First-principles data

CdZnSe2 [Pmn21] by r2SCAN+rVV10 -> distance between the nearest zinc and selenium atoms 2.44 Å, distance between the nearest cadmium and selenium atoms 2.62 Å
B$_{2}$PSb [R3m, rhombohedral], +3% (11$\bar{2}$0) biaxial strain by r²SCAN -> a 3.541 Å, c lattice constant 17.59 Å, ρ 4.636 g/cm^3, average nearest-neighbour interatomic distance 2.062 Å, shortest P nearest-neighbour distance 1.970 Å, distance from P to its farthest first-shell neighbor 2.168 Å